compound & functional & remark & thermal conductivity at 300 K [W/m·K] & electronic contribution to the thermal conductivity at 300 K [W/m·K] & lattice thermal conductivity at 300 K [W/m·K] \\
\hline
a-W₀.₅₁B₀.₃₆Zr₀.₁₃ & DFT-r2SCAN & a learned potential made the glass; this method failed its lab check & 4.28 & 3.78 & 0.50 \\
amorphous nickel-yttrium (50 at.% Ni and 50 at.% Y) & DFT-r2SCAN & a learned potential made the glass; this method failed its lab check & 4.38 & 3.88 & 0.51 \\